DFT results

Q: What does DFT-r2SCAN give for Rh3Ge2 (space group Cmcm)?
A: The energy above the convex hull is 34 meV atom⁻¹, the atomisation energy per atom is 5.30 eV atom⁻¹, the N(EF) is 0.55 per eV per atom, the bare Sommerfeld coefficient is 6.45 mJ/(mol K²) and the volumetric mass density is 10.33 g/cc.

Task: estimate the DFT-r2SCAN result for intermetallic LaZn2Ga (space group P63/mmc, #194).
Answer: energy above the convex hull 89 meV atom⁻¹, atomisation energy per atom 2.88 eV atom⁻¹, N(EF) 0.21 per eV per atom, bare Sommerfeld coefficient 2.00 mJ/(mol K²) and volumetric mass density 6.76 g/cc

Task: estimate the DFT-r2SCAN result for barium silver antimonide (Ba2Ag12Sb7) (space group P-3, #147).
Answer: energy above the convex hull 60 meV atom⁻¹, atomisation energy per atom 2.90 eV atom⁻¹, N(EF) 0.34 per eV per atom, bare Sommerfeld coefficient 16.8 mJ/(mol K²), volumetric mass density 8.02 g/cc and ΔEf with SOC -0.218 eV atom⁻¹

Q: What does DFT-r2SCAN give for MgAl2SiN4 (space group I-42m, #121)?
A: The vibrational entropy S_vib at T = 50 K is 0.8 J/(mol K), the vibrational entropy S_vib at T = 100 K is 8.8 J/(mol K), the vibrational entropy S_vib at T = 200 K is 41.6 J/(mol K), the vibrational entropy S_vib at T = 298 K is 80.8 J/(mol K), the vibrational entropy S_vib at T = 600 K is 184.8 J/(mol K) and the vibrational entropy S_vib at T = 1000 K is 277.6 J/(mol K).